Computed values

Mn2PdS4 (Fd-3m) by r2SCAN meta-GGA -> conventional cell volume 994.0 Å³, number of atoms in the cell 56
rock-salt YN (Fm-3m) by TM -> unit cell volume (8 atoms) 116.7 Å³
HfSnO4 (P-421m) by DFT (PBE) -> unit cell volume 152.7 Å³, number of formula units Z 2
Ba2GaO4 (I4/mmm) by HSE06 hybrid DFT -> cell volume V (Z = 2) 213.4 Å³, volume per atom 15.24 Å³